Q: What does r2SCAN meta-GGA give for CoO2Pb2Se2Zn (No. 156) (remark: not the ground state)?
A: The electron band mass is 2.80 m_0.

Q: What does r2SCAN meta-GGA give for Hf2InPt2Sb (No. 122)?
A: The electron band mass is 0.82 m_0.